| Crystal | Space group | Functional | Result |
|---|---|---|---|
| CdBe5S5Se | P3m1 | PET-OMAD-S (machine-learned potential) | conventional cell volume (12 atoms) 193.8 Å³ |
| CsCl-type AgY | - | DFT-PBEsol | unit cell volume 46.00 Å³; number of atoms in the cell 2; volume per atom 23.00 Å³ |
| tetragonal SrSi2 | - | optB88-vdW | volume of the unit cell (Z = 4) 275.1 Å³; volume per atom 22.92 Å³ |
| BaSnO2 | C2/c | DFT (r2SCAN) | unit cell volume (16 atoms) 307.0 Å³ |
| GaAl7O12 | R-3 | r2SCAN+rVV10 | unit cell volume (hexagonal axes) 1032 Å³; number of formula units Z 6; volume per atom 8.600 Å³ |
| Zn2Hg3SSe4 | R3m | DFT (r2SCAN) | unit cell volume (hexagonal axes) 781.6 Å³; number of atoms in the cell 30 |
| β-Ge3N4 | - | DFT (r2SCAN) | volume of the conventional unit cell 173.7 Å³; number of atoms in the cell 14 |
| Ta2Ni3Ir3 | Pmmm | DFT (r2SCAN) | conventional cell volume 108.3 Å³; number of atoms in the cell 8 |
| HfIn6 | Fm-3m | DFT (r2SCAN) | unit cell volume 700.4 Å³; number of atoms in the cell 28 |
| CsTlCl2 | Imma | r2SCAN+rVV10 | unit cell volume (16 atoms) 505.3 Å³; volume per atom 31.58 Å³ |
| Hg2STe | P-4m2 | CHGNet 0.3.0 (machine-learned potential) | unit cell volume 126.6 Å³; number of formula units Z 1 |
| ScHfAu2Ga2 | P-6m2 | DFT (r2SCAN) | volume of the conventional unit cell (6 atoms) 108.8 Å³ |
| Hg3S2Te | P3m1 | DFT (LDA) | unit cell volume 160.4 Å³; number of atoms in the cell 6; volume per atom 26.74 Å³ |
| Cu2ZnGeTe2S2 | C2 | r2SCAN+rVV10 | unit cell volume 355.2 Å³; number of formula units Z 2 |
| fluorite ThO2 | - | PET-OMATPES (a learned potential that was trained on r2SCAN), at its own relaxed structure and not DFT's | unit cell volume (Z = 4) 175.7 Å³ |
| Sr2PdCd3 | Cm | DFT (r2SCAN) | cell volume V 324.2 Å³; number of atoms in the cell 12; volume per atom 27.02 Å³ |
| SnSi3 | P2_1/m | DFT (r2SCAN) | volume of the unit cell 372.5 Å³; number of formula units Z 4; volume per atom 23.28 Å³ |
| LiLuO2 | I4_1/amd | PBE0 | cell volume 192.0 Å³; number of atoms in the cell 16; volume per atom 12.00 Å³ |
| NaTe2O6 | P1 | DFT (r2SCAN) | unit-cell volume 254.7 Å³; number of atoms in the cell 18 |
| SrYPtGa | Amm2 | PET-OMAD-S (machine-learned potential) | cell volume (8 atoms) 201.8 Å³ |
| WRe2N | P3m1 | DFT (r2SCAN) | unit cell volume (8 atoms) 100.0 Å³ |
| Zn2MoSiN4 | Pc | DFT (r2SCAN) | unit cell volume (Z = 8) 663.0 Å³; volume per atom 10.36 Å³ |
| Al2AsPSe8 | C2 | SevenNet-0+D3(BJ) (machine-learned potential) | conventional cell volume 596.8 Å³; number of formula units Z 2 |
| ZrB | Cmcm | r2SCAN-L | unit cell volume 108.2 Å³; number of atoms in the cell 8; volume per atom 13.53 Å³ |